First-principles data

Compound, Symmetry, Case, Method, γ_el [mJ/(mol K²)]
monoclinic NiCu2Sn4, C2/m, uniaxial strain ε = +1% along [001], PBEsol+DMFT, 6.300